Simulation summary

CaAlH5 (space group P21/c), at 600 K by r²SCAN -> frequency below which heat is carried in 100 nm grains (50%) 85 cm-1, frequency below which heat is carried in 100 nm grains (90%) 172 cm-1